Mn2Ni5Pt (Pbam, #55) by r²SCAN => E_above_hull 18 meV atom⁻¹, cohesive energy (E_coh) 4.70 eV atom⁻¹, electronic DOS g(E_F) 0.43 per eV per atom, Sommerfeld parameter γ from the bare DOS at E_F 8.00 mJ/(mol K²), density ρ 10.45 g/cm3, formation energy with SOC -0.271 eV atom⁻¹
Ta2Fe3Al (P63/mmc, #194) by r²SCAN => E_above_hull 0.0 meV atom⁻¹, cohesive energy (E_coh) 5.82 eV atom⁻¹, electronic DOS g(E_F) 0.53 per eV per atom, Sommerfeld parameter γ from the bare DOS at E_F 7.44 mJ/(mol K²), density ρ 11.27 g/cm3, formation energy with SOC -0.246 eV atom⁻¹